Simulation summary

AgCuZrMg in F-43m, no. 216; r²SCAN; cell volume V (16 atoms) 280.5 Å³
ZnAu2LaGe in I-4m2, no. 119; r2SCAN+SOC; conventional cell volume (10 atoms) 208.4 Å³
AuCs2ICl6 in I4/mmm, no. 139; r2SCAN+rVV10; conventional cell volume 648.6 Å³; number of atoms in the cell 20; volume per atom 32.43 Å³
ordered LiGaS0.5Te1.5 in C2, no. 5; r²SCAN; unit cell volume (16 atoms) 435.5 Å³; volume per atom 27.22 Å³
Ti2PbBaO6 in Pmm2, no. 25; AM05 (remark: doubtful: it relaxed to a cell whose proportions differ from the given one's by over 8%); cell volume V 128.5 Å³; number of formula units Z 1
HfFeSb in P-62m; r²SCAN; cell volume V (Z = 3) 163.4 Å³
RuLi2Na3O4 in C2, no. 5; PBEsol; cell volume (Z = 2) 259.5 Å³; volume per atom 12.97 Å³
As2S2Te in R3m, no. 160; r2SCAN+rVV10; cell volume (hexagonal axes, 15 atoms) 340.3 Å³; volume per atom 22.69 Å³
TiZrN2 in R-3m, no. 166; MACE-MPA-0 (machine-learned potential); volume of the unit cell (hexagonal axes) 130.8 Å³; number of formula units Z 3
Ag2VO4H in P21, no. 4; optB88-vdW; volume of the conventional unit cell 218.7 Å³; number of atoms in the cell 16
HfSeTe in P-3m1, no. 164; BEEF-vdW; cell volume (Z = 2) 180.3 Å³
GeBiSe3 in P-31m, no. 162; PET-OMat-S+D3(BJ) (machine-learned potential); unit-cell volume 271.6 Å³; number of formula units Z 2
CdMgSTe in P3m1, no. 156; PBE; cell volume V 119.2 Å³; number of formula units Z 1
TiMoCN in R3m; MS-PBEl; unit cell volume (hexagonal axes) 120.6 Å³; number of formula units Z 3
AlZn in R-3m, no. 166; HSE06; unit-cell volume (hexagonal axes) 190.0 Å³; number of formula units Z 6
TiCu2S2Te in Imm2, no. 44; MACE-MPA-0 (machine-learned potential); volume of the unit cell (Z = 2) 260.4 Å³